amorphous Sb7Te79S14
functional: r2SCAN+rVV10
remark: a learned potential made the glass
vibrational entropy at 300 K: 5.93 k_B per atom
zero-point energy: 19.1 meV/atom

Y3Zn3Sn2 in Cmcm
functional: r2SCAN
energy above hull: 77 meV/atom
cohesive energy: 3.49 eV/atom
states at Fermi level: 0.43 per eV per atom
unenhanced Sommerfeld coefficient: 8.08 mJ/(mol K²)
density: 6.37 g/cm³
formation energy with spin-orbit coupling: -0.580 eV/atom

CaCo2Si2(100) surface in I4/mmm, tetragonal, 11.5 Å thin film
functional: PBEsol+DMFT
electronic heat capacity coefficient γ: 8.000 mJ/(mol K²)

dhcp Pd in P63/mmc
functional: PET-OMAD-S (machine-learned potential)
lowest optical phonon at the zone centre (negative if imaginary): 51.84 cm⁻¹
mean linear thermal expansion coefficient at 300 K: 11.52 10⁻⁶/K
mean Grüneisen parameter at 300 K: 2.521
heat capacity at constant pressure at 300 K: 24.49 J/(mol K)
entropy at 298.15 K: 36.01 J/(mol K)
experimental value: Pd (Fm-3m): Grüneisen parameter 2.18 (at normal volume (V/V0 = 1)), heat capacity 26.3 J/(mol K) (273 to 373 K, mean over range), standard entropy 37.8 J/(mol K) (298 K); Pd (fcc, Fm-3m): linear thermal expansion coefficient 11.8 10⁻⁶/K (293 K)

YMg11 in I41/amd, tetragonal
functional: r2SCAN
energy above hull: 52 meV/atom
cohesive energy: 1.89 eV/atom
states at Fermi level: 0.36 per eV per atom
unenhanced Sommerfeld coefficient: 10.2 mJ/(mol K²)
density: 2.07 g/cm³

ScNbMnFe in P42/mmc, tetragonal
functional: PBEsol+DMFT
electronic heat capacity coefficient γ: 19.236 mJ/(mol K²)

chromium germanium carbide in P63/mmc, hexagonal, double counting: fixed, bands: pbesol, kelvin: 600
functional: PBEsol+DMFT at 600 K with a fixed double counting, paramagnetic
paramagnet's gap by DMFT: 0.0 eV
mass enhancement by DMFT: 1.39
electronic heat capacity coefficient γ by DMFT, per formula unit: 11.1 mJ/(mol K²)
paramagnet's largest lasting local moment along one axis by DMFT: 0.43 μB
largest instantaneous local moment along one axis by DMFT: 1.97 μB
experimental value: Cr2GeC (Cr2AlC type, P63/mmc): band gap 0 eV (a metal, no gap), Sommerfeld coefficient 25 mJ/(mol K²) (specific heat)

Np2ClF6 in Immm
functional: r2SCAN
energy above hull: 27 meV/atom
cohesive energy: 5.52 eV/atom
states at Fermi level: 0.55 per eV per atom
unenhanced Sommerfeld coefficient: 11.61 mJ/(mol K²)
density: 7.41 g/cm³
formation energy with spin-orbit coupling: -3.777 eV/atom

a-Hf0.71Al0.16Ta0.08Zr0.05O1.96
functional: r2SCAN+rVV10
remark: a learned potential made the glass
vibrational entropy at 300 K: 2.31 k_B per atom
zero-point energy: 71.3 meV/atom

Sr2CuNiO3Se in P4/nmm, tetragonal
functional: PBEsol+DMFT
electronic heat capacity coefficient γ: 20.816 mJ/(mol K²)

La3Ga3Al in C2/m, monoclinic
functional: r2SCAN
energy above hull: 21 meV/atom
cohesive energy: 4.08 eV/atom
states at Fermi level: 0.57 per eV per atom
unenhanced Sommerfeld coefficient: 9.38 mJ/(mol K²)
density: 5.95 g/cm³

TaCo4Cu in F-43m, cubic
functional: PBEsol+DMFT
electronic heat capacity coefficient γ: 40.776 mJ/(mol K²)

Mn15Co4Ga in P4/mmm
functional: r2SCAN
energy above hull: 82 meV/atom
cohesive energy: 3.60 eV/atom
states at Fermi level: 0.76 per eV per atom
unenhanced Sommerfeld coefficient: 35.8 mJ/(mol K²)
density: 7.07 g/cm³

K2NaVOF5 in I4mm, tetragonal
functional: harmonic phonons (r2SCAN+U, with PBEsol+U's Born charges)
ratio of the lowest phonon gap's upper edge to its lower (1 if there is no gap) by r2SCAN+U: 1.08
zero-point energy by r2SCAN+U: 47.6 meV per atom
vibrational entropy at 298 K by r2SCAN+U: 281 J/(mol K)
harmonic heat capacity at 298 K by r2SCAN+U: 214 J/(mol K)

AgCd2GaSe4 in I-42m
functional: r2SCAN+rVV10
isochoric heat capacity (50 K): 85.6 J/(mol K)
isochoric heat capacity (100 K): 144.8 J/(mol K)
isochoric heat capacity (200 K): 181.6 J/(mol K)
isochoric heat capacity (298 K): 191.2 J/(mol K)
isochoric heat capacity (600 K): 197.6 J/(mol K)
isochoric heat capacity (1000 K): 198.4 J/(mol K)

Nb4SiC2P in P-6m2, hexagonal
functional: r2SCAN
energy above hull: 42 meV/atom
cohesive energy: 6.87 eV/atom
states at Fermi level: 0.32 per eV per atom
unenhanced Sommerfeld coefficient: 6.08 mJ/(mol K²)
density: 6.84 g/cm³

K3Fe2O4 in Fdd2, orthorhombic
functional: r2SCAN+U
isochoric heat capacity (50 K): 43.2 J/(mol K)
isochoric heat capacity (100 K): 106.2 J/(mol K)
isochoric heat capacity (200 K): 167.4 J/(mol K)
isochoric heat capacity (298 K): 192.6 J/(mol K)
isochoric heat capacity (600 K): 215.1 J/(mol K)
isochoric heat capacity (1000 K): 221.4 J/(mol K)

TlCoUS3 in Cmcm
functional: r2SCAN
energy above hull: 0.0 meV/atom
cohesive energy: 4.67 eV/atom
states at Fermi level: 0.26 per eV per atom
unenhanced Sommerfeld coefficient: 3.72 mJ/(mol K²)
density: 6.90 g/cm³
formation energy with spin-orbit coupling: -1.136 eV/atom

LaTiAgN in Cmcm, orthorhombic
functional: PBEsol+DMFT
electronic heat capacity coefficient γ: 7.224 mJ/(mol K²)

Ni5Al3 in Cmmm, orthorhombic
functional: PBEsol+DMFT
electronic heat capacity coefficient γ: 12.432 mJ/(mol K²)

La2CoNiCu2Si4 in P4mm, tetragonal, (110) in-plane biaxial strain of +1.5%
functional: PBEsol+DMFT
electronic heat capacity coefficient γ: 11.50 mJ/(mol K²)

FeNi2 in I41/amd, tetragonal
functional: r2SCAN
energy above hull: 15 meV/atom
cohesive energy: 4.76 eV/atom
states at Fermi level: 0.95 per eV per atom
unenhanced Sommerfeld coefficient: 6.72 mJ/(mol K²)
density: 8.73 g/cm³
experimental value: FeNi2 (awaruite, Pm-3m): density 8.1 g/cm³ (natural mineral, specific gravity, minor Co, S and SiO2)

Zr7Ni3 in P63mc, hexagonal
functional: r2SCAN
energy above hull: 12 meV/atom
cohesive energy: 5.64 eV/atom
states at Fermi level: 1.06 per eV per atom
unenhanced Sommerfeld coefficient: 25.1 mJ/(mol K²)
density: 6.91 g/cm³

Rh2WO6 in P42/mnm, tetragonal
functional: r2SCAN
energy above hull: 0.0 meV/atom
cohesive energy: 5.52 eV/atom
states at Fermi level: 0.03 per eV per atom
unenhanced Sommerfeld coefficient: 0.63 mJ/(mol K²)
density: 8.31 g/cm³
formation energy with spin-orbit coupling: -1.524 eV/atom

Co2Se3 in P21/m, +1% uniaxial strain along [001]
functional: PBEsol+DMFT
electronic heat capacity coefficient γ: 8.460 mJ/(mol K²)

CaMg14NiO16 in Pmmm, orthorhombic
functional: r2SCAN+U
vibrational entropy (50 K): 6 J/(mol K)
vibrational entropy (100 K): 51 J/(mol K)
vibrational entropy (200 K): 256 J/(mol K)
vibrational entropy (298 K): 467 J/(mol K)
vibrational entropy (600 K): 944 J/(mol K)
vibrational entropy (1000 K): 1331 J/(mol K)

Cr6Rh5Pt in Immm, orthorhombic
functional: PBEsol+DMFT
electronic heat capacity coefficient γ: 46.01 mJ/(mol K²)

NiGe4 in P-3m1, trigonal
functional: PET-MAD, harmonic, on a structure that the potential relaxed and DFT didn't
ratio of the lowest phonon gap's upper edge to its lower (1 if there is no gap) by a learned potential: 1
zero-point energy by a learned potential: 31.9 meV per atom
vibrational entropy at 298 K by a learned potential: 165.0 J/(mol K)

YNi9In2 in P4/mbm, tetragonal
functional: r2SCAN
energy above hull: 4 meV/atom
cohesive energy: 4.45 eV/atom
states at Fermi level: 0.76 per eV per atom
unenhanced Sommerfeld coefficient: 21.5 mJ/(mol K²)
density: 8.75 g/cm³

rubidium tetrafluoroaurate(III) (RbAuF4) in I4/mcm, tetragonal
functional: r2SCAN
isochoric heat capacity (50 K): 52.8 J/(mol K)
isochoric heat capacity (100 K): 84.6 J/(mol K)
isochoric heat capacity (200 K): 114.6 J/(mol K)
isochoric heat capacity (298 K): 129.0 J/(mol K)
isochoric heat capacity (600 K): 143.4 J/(mol K)
isochoric heat capacity (1000 K): 147.6 J/(mol K)

Ta2V3Ge in P63/mmc, hexagonal
functional: r2SCAN, harmonic
ratio of the lowest phonon gap's upper edge to its lower (1 if there is no gap) by r2SCAN: 1
zero-point energy by r2SCAN: 34.3 meV per atom
vibrational entropy at 298 K by r2SCAN: 187.8 J/(mol K)

Ta4Ru2N in Fd-3m
functional: r2SCAN
energy above hull: 40 meV/atom
cohesive energy: 7.68 eV/atom
states at Fermi level: 0.28 per eV per atom
unenhanced Sommerfeld coefficient: 4.55 mJ/(mol K²)
density: 15 g/cm³
formation energy with spin-orbit coupling: -0.660 eV/atom